DFT results

Zn2Ag10La (space group #69) by r2SCAN meta-GGA => ε′(633 nm) -15, imaginary permittivity ε″ at 633 nm 12
CdMn7O12 (space group Im-3) by HSE06 hybrid DFT => computed E_g 0.0 eV
PuMnBa2S5 (space group #36) by r2SCAN+rVV10 => electron density-of-states effective mass 13 m_e, effective density of states at the conduction band edge at room temperature 1.2e+21 cm^-3, energy difference from the first conduction band to the next with the same spin 0.00 eV, m_h* 4.1 m_e, DOS effective mass m*_DOS (holes) 5.0 m_e, N_V (300 K) 2.8e+20 cm^-3
GeSi7 (space group #35), on the lattice of SnSi7 by HSE06 hybrid DFT => computed min. direct gap 0.901 eV
Cu2CrCl6 (space group P-1) by r2SCAN+U+rVV10 => formation enthalpy -1.0 eV atom⁻¹
Hf2VB2 (space group P4/mbm) by r2SCAN meta-GGA => logarithmic derivative of the magnetic moment with respect to volume 0.96, bulk modulus of elasticity 186 GPa
GdSbO2Br2 (space group #99) by r2SCAN+rVV10 => formation enthalpy -2.2 eV atom⁻¹
YAg2Al2 (space group P4/nmm), (110) surface, 8.5 Å film by HSE06 hybrid DFT => computed E_g 0.0 eV
CeAgRbCl6 (space group #163) by r2SCAN+rVV10 shifted to the HSE06 gap => computed optical absorption onset relative to E_g 0.11 eV, direct absorption edge (α = 10 μm⁻¹) 2.25 eV, direct absorption coefficient at 589 nm 0.43 per μm, ideal PCE at 0.5 μm absorber thickness (direct transitions only) 12.5 %
NZP-type BaZr4P6O24, fluorine on the oxygen site, site 18f at 0.07 0.22 0.7 by HSE06 hybrid DFT => E(+1/-1) - E_VBM 4.28 eV, E_CBM - E(+1/-1) 2.15 eV
Ni4Ti2HfAs4 (space group #6) by r2SCAN meta-GGA => 5d-projected local density of states at the Fermi level per eV per hafnium atom 0.24, 3d-projected local density of states at the Fermi level per eV per titanium atom 0.53, 3d-projected local density of states at the Fermi level per eV per nickel atom 0.20, 4s-projected local density of states at the Fermi level per eV per arsenic atom 0.006, 4p-projected local density of states at the Fermi level per eV per arsenic atom 0.066
CaBa3P2N6 (space group #164) by r2SCAN meta-GGA => m_n* parallel to the (001) plane 0.78 m_e, m_e* along c 0.25 m_e
Pt2CaBa2 (space group #71) by r2SCAN meta-GGA => main component V_zz of the EFG tensor at Ba -3.72 ×10²¹ V/m², Ba quadrupolar asymmetry parameter η_Q 0.68, magnitude of C_Q(Ba) 21.2 MHz, highest NQR transition frequency for Ba 11.4 MHz, main component V_zz of the EFG tensor at Ca 6.23 ×10²¹ V/m², Ca quadrupolar asymmetry parameter η_Q 0.23
PbZnY (space group #194), -0.75% biaxial strain in the (11-20) plane by HSE06 hybrid DFT => electronic density of states near the Fermi level (within about 0.4 eV) 0.138 states/eV per atom
CuAl (10-1)/NaYS2 (0001) stack, lattice match 2 by r2SCAN+rVV10 (remark: this method failed a lab check: work of separation) => interfacial work of separation 0.744 J/m2
Cu4KS3 (space group #123) by PET-OMAD-S (machine-learned potential) => elastic stiffness constant C44 15.42 GPa, Poisson's ratio (Voigt–Reuss–Hill average) 0.344, longitudinal sound speed in the polycrystalline material 3.897 km/s, v_t (polycrystal) 1.899 km/s, elastic-constant Debye temperature T_D 248.2 K
RuEuTeO6 (space group #163) by r2SCAN meta-GGA => computed band gap of the insulating spin channel 2.47 eV
Ti4MnIr, (110) film, about 8 Å thick by DFT (PBEsol) => a-axis lattice constant 4.273 Å, length of lattice vector b 9.479 Å, average nearest-neighbor distance 2.491 Å, out-of-plane distance between the outermost atoms 6.540 Å
FeCoF5 (space group #71) by r2SCAN+U => Fe–F nearest-neighbor distance 1.87 Å, Co–F nearest-neighbor distance 1.92 Å
Ga2S3 (space group #44), fluorine on the sulfur site, site 2a at 0 0 0.24 by DD-RSH-CAM => E(+1/-1) - E_VBM 2.07 eV, E_CBM - E(+1/-1) 1.08 eV, E(-1/-3) - E_VBM 2.97 eV, E_CBM - E(-1/-3) 0.18 eV
La2Ni3RuSi4 (space group P-4m2) by r2SCAN meta-GGA => R(450 nm) 47 %, R(550 nm) 50 %, R(633 nm) 49 %, R(650 nm) 49 %
Nb4EuSrO12 (space group #38) by r2SCAN meta-GGA => magnetic polarization J 0.32 T, P(E_F) 67 %
PbSCNCl (space group #62) by r2SCAN shifted to the HSE06 gap with spin–orbit coupling => index of refraction along a at a wavelength of 589 nm 2.70, n_b(589 nm) 2.20, RI at 589 nm (along c) 2.35
GaB2P3 (space group #156), +1.6% biaxial strain in the (0001) plane by r2SCAN meta-GGA => ε_⊥ (normal to the (0001) plane) -0.436 %
Sr(InxY1−x)2O4 (x = 0.125) (space group #62), disordered solid solution by HSE06 hybrid DFT => computed SOC-corrected band gap 5.25 eV
film of SrS (100) on ThSe2 (100) by r2SCAN+rVV10 with HSE06 band edges => band offset VBM(film) − VBM(substrate) 0.73 eV, band offset CBM(film) − CBM(substrate) 3.10 eV
CoMnB3 (space group #63) by r2SCAN meta-GGA => single-crystal elastic constant C11 348 GPa, single-crystal elastic constant C12 145 GPa, single-crystal elastic constant C13 140 GPa, single-crystal elastic constant C22 566 GPa, single-crystal elastic constant C23 133 GPa, single-crystal elastic constant C33 514 GPa
Mo5Ti2Ta (space group #131) by HISS => electronic density of states near the Fermi level (within about 0.4 eV) 0.901 states/eV per atom
Bi2Se2S (space group #166), holes by r2SCAN with spin–orbit coupling (remark: The undoped crystal's own electrons and holes change the coefficient by 10 μV/K or more up to 10¹⁸ per cm³ at 300 K, up to 10¹⁹ at 600 K and up to 10²⁰ at 900 K, and the second set's often at heavier doping and lower temperature too. Those values, of which some even have their sign reversed, hang on the gap, and on giving electrons and holes the same relaxation time. r2SCAN usually makes a gap too narrow. HSE06 gives these bands a gap of 0.13 eV) => Seebeck coefficient (1e+20 cm⁻³ doping, 900 K) 248 μV K⁻¹, Seebeck coefficient (1e+21 cm⁻³ doping, 900 K) 136 μV K⁻¹
amorphous SrTiO3, Al on Ti's site, mean over sites, Fermi level at the valence band's top, against fcc Al and ω-Ti by r2SCAN meta-GGA (remark: the same calculation in HSE06 failed its lab check; a learned potential made the glass) => formation energy of the defect with charge 0 3.12 eV, formation energy of the defect with charge -1 3.61 eV
AlAu6Ca12 (space group #204) by r2SCAN meta-GGA => CIELAB lightness L* 82, a* coordinate in CIELAB color space -5, b* coordinate in CIELAB colour space 12, chroma C* 13
Sc2SbP (space group P63/mmc) by r2SCAN meta-GGA (remark: metallic, and in good metals electrons carry most of the heat) => electron thermal conductivity k_e at room temperature (WF law) 28 W m⁻¹ K⁻¹, bulk/shear modulus ratio 1.65, longitudinal wave velocity 5.79 km/s, shear-wave speed c_s 3.35 km/s, average sound speed v_avg 3.72 km/s, Debye temperature (Θ_D) 395 K, amorphous limit of the lattice thermal conductivity 0.89 W m⁻¹ K⁻¹